r²SCAN gives TiRh in P4/mmm (remark: the magnetic order is undecided) a largest local moment of 0.28 μ_B, a saturation magnetization of 0.00 T, a magnitude of the spin polarization at the Fermi level of 0.00 % and a min(E_non-FM) − EFM of -2.3 meV per magnetic atom.